First-principles data

Compound & Symmetry & Functional & Result \\
\hline
tetragonal intermetallic Rh₂Ir & I4/mmm, no. 139 & DFT-r2SCAN & distance between the nearest rhodium and iridium atoms 2.68 Å \\
cubic nickel monoaluminide & P2₁3, no. 198 & DFT-r2SCAN & distance between the nearest nickel and aluminum atoms 2.39 Å \\
ThTeS & Pnma & r2SCAN+rVV10 & distance between the nearest thorium and sulfur atoms 2.85 Å; distance between the nearest thorium and tellurium atoms 3.27 Å \\
orthorhombic ordered ScPt₂Ge₀.₅Si₀.₅ & Amm2, no. 38 & DFT-r2SCAN & distance between the nearest platinum and silicon atoms 2.44 Å; distance between the nearest platinum and germanium atoms 2.49 Å; distance between the nearest scandium and germanium atoms 2.80 Å; distance between the nearest scandium and silicon atoms 2.80 Å \\
hexagonal intermetallic Ti₅Sn₃ & P6₃/mcm, no. 193 & DFT-r2SCAN & shortest Ti–Ti bond length 2.71 Å; distance between the nearest titanium and tin atoms 2.75 Å \\
Ni14AlAs & P4/mmm & DFT-r2SCAN & shortest Ni–Ni bond length 2.46 Å; distance between the nearest nickel and aluminum atoms 2.49 Å; distance between the nearest nickel and arsenic atoms 2.49 Å \\
hexagonal AgLa₃GeS₇ & P6₃, no. 173 & DFT-r2SCAN & distance between the nearest germanium and sulfur atoms 2.18 Å; distance between the nearest silver and sulfur atoms 2.45 Å; distance between the nearest lanthanum and sulfur atoms 2.93 Å \\
Co7Ge3 & C2/m & DFT-r2SCAN & distance between the nearest cobalt and germanium atoms 2.39 Å; shortest Co–Co bond length 2.46 Å \\